Calculated properties

Within r²SCAN+rVV10, C9H6N6 (No. 2) is found to have a distance to the next valence band of 0.17 eV.